Calculated properties

compound & space group & theory & result \\
\hline
monoclinic PtSbTe4 & P2/m & r²SCAN+rVV10 & unit cell volume (Z = 1) 170.0 Å³ \\
tetragonal MoO7Sr3Zr & I4mm & MACE-MPA-0 (machine-learned potential) & volume of the conventional unit cell (24 atoms) 357.9 Å³ \\
orthorhombic C4Er2Mn & Ibam & GGA-PBE & volume of the unit cell (Z = 4) 355.9 Å³ \\
CuPt7Au & Imm2 & PET-OMAD-S (machine-learned potential) & cell volume (18 atoms) 267.3 Å³ \\
tetragonal Al2Pt2SiZn & I-42d & GGA-PBEsol & volume of the unit cell (Z = 4) 397.7 Å³ \\
trigonal AcFeH6Li & P3m1 & r²SCAN & cell volume 89.08 Å³; number of atoms in the cell 9 \\
rhombohedral Mg3O4Zn & R-3m & PET-OMat-S+D3(BJ) (machine-learned potential) & conventional cell volume (hexagonal axes) 227.9 Å³; number of formula units Z 3 \\
hexagonal CNb & P-6m2 & GGA-PBEsol & cell volume 22.69 Å³; number of atoms in the cell 2 \\
triclinic Au2BaSeSiTe3 & P1 & GGA-PBEsol & unit-cell volume 238.6 Å³; number of formula units Z 1 \\
monoclinic AuLi2N3Ti & C2/m & r²SCAN+D4 & cell volume V 313.9 Å³; number of atoms in the cell 28 \\
HgAgO & F-43m & SevenNet-0 (machine-learned potential) & volume of the unit cell 203.7 Å³; number of atoms in the cell 12; volume per atom 16.97 Å³ \\
monoclinic AlF6KNi & C2/m & r²SCAN+rVV10 & unit cell volume (Z = 2) 242.3 Å³; volume per atom 13.46 Å³ \\